First-principles data

r²SCAN run on pyrochlore Pr2Sn2O7, T/K = 300 finished: κL = 6.1 W m⁻¹ K⁻¹, isotopically pure κph = 6.1 W m⁻¹ K⁻¹, lattice thermal conductivity at a grain size of 100 nm = 3.3 W m⁻¹ K⁻¹, thermal diffusivity due to phonons = 2.6 mm²/s, volumetric heat capacity at constant volume = 2.37 MJ/(m³ K), anharmonic phonon line width in % of frequency (heat-capacity-weighted average) = 2.5
HISS run on In4AlP3N2 in Cm finished: conduction-band effective mass = 0.11 m_e
r²SCAN run on BaPd2Zn2 in I4/mmm finished: n(Ba 5p) per atom summed over filled states = 6.0, centroid of the occupied Ba 5p PDOS (EF = 0) = -13.52 eV, n(Pd 4d) per atom summed over filled states = 9.6, centroid of the occupied Pd 4d PDOS (EF = 0) = -2.90 eV, n(Zn 3d) per atom summed over filled states = 10, centroid of the occupied Zn 3d PDOS (EF = 0) = -7.33 eV
HSE run on tetragonal La3Cd2 in I4/mmm finished: softest optical mode frequency at q = 0 (negative if unstable) = 51.91 cm-1
r²SCAN run on monoclinic CaPdNpSe3 in P2_1/m finished: magnetic moment at the Np site = 3.46 Bohr magnetons
r2SCAN+rVV10 run on hexagonal K6InS4Cl in P6_3mc finished: main component Vzz of the EFG tensor at In = 2.47 ×10²¹ V/m², indium electric field gradient (EFG) asymmetry parameter = 0.00, In NQCC (absolute value) = 46.1 MHz, highest NQR transition frequency for In = 7.69 MHz, main component Vzz of the EFG tensor at Cl = -0.73 ×10²¹ V/m², chlorine electric field gradient (EFG) asymmetry parameter = 0.00
r2SCAN+rVV10 run on trigonal Hg4CdTe5 in P3m1 finished: heat of formation = -0.22 eV per atom
MACE-MPA-0 (machine-learned potential) run on rhombohedral Ga3Cd2 in R-3m (remark: without LO-TO splitting) finished: top zone-centre optical mode = 112 cm-1
r²SCAN run on tetragonal Ir4Zn2GaGe in P4/mmm finished: ⟨ε2^inter⟩ (800–2500 nm) = 17
r²SCAN run on cubic CaAu3Ga in Pa-3 finished: density of states at the Fermi level with spin-orbit coupling = 0.32 per eV per atom
r²SCAN run on trigonal Mn2FePdNi2 in P3m1 finished: density = 8.407 g/cm3, average nearest-neighbor distance = 2.494 Å, a-axis length = 4.146 Å, cell length c = 5.168 Å, average Pd-site bond length (14 nearest neighbors) = 2.734 Å
r2SCAN+U run on trigonal Co4Nb2O9 in P-3c1, T/K = 600 finished: median free path of the heat carriers = 14 nm, median group velocity vg of the heat carriers = 3.1 km s⁻¹, κ-weighted median phonon relaxation time = 3.3 ps
r²SCAN run on triclinic NiPd8Au2 in P-1 finished: magnetic moment at the Ni site = 1.28 Bohr magnetons, magnetic moment at the Au site = 0.04 Bohr magnetons
r2SCAN+SOC run on rhombohedral SrCaTeSe in R3m, positive charge carriers (holes) finished: thermoelectric power at 900 K and a carrier density of 1e+18 cm⁻³ = 594 μV/K, thermoelectric power at 900 K and a carrier density of 1e+19 cm⁻³ = 398 μV/K, thermoelectric power at 900 K and a carrier density of 1e+20 cm⁻³ = 219 μV/K, thermoelectric power at 900 K and a carrier density of 1e+21 cm⁻³ = 91 μV/K
r²SCAN run on RbCuGaF6 in C2 finished: density of states effective mass for electrons = 12 m_e, effective density of states in the conduction band at 300 K = 9.8e+20 per cm³, energy separation to the next conduction band of the same spin = 3.05 eV, energy separation to the opposite-spin conduction band minimum = 2.88 eV, hole eff. mass = 36 m_e, hole density-of-states effective mass = 15 m_e
r²SCAN run on orthorhombic Mg2AgIn3 in Pmm2 finished: mean Bader charge on magnesium atoms = 1.46 e, mean Bader charge on silver atoms = -1.03 e, mean Bader charge on indium atoms = -0.63 e